{"formula": "Sr₃BiV₃O₁₂", "sg": "C2/m, No. 12", "xc": "r2SCAN", "unit-cell volume (Z = 4) [Å³]": 1082}
{"formula": "ZrV₂C₂", "sg": "R3̄m, No. 166", "xc": "HSE06", "unit-cell volume (hexagonal axes) [Å³]": 173.3, "number of atoms in the cell": 15}